First-principles data

Rh4Zn3Ge (space group P4/mmm) by r2SCAN, harmonic => root-mean-square displacement of Zn along one axis at 298 K by r2SCAN 0.07 Å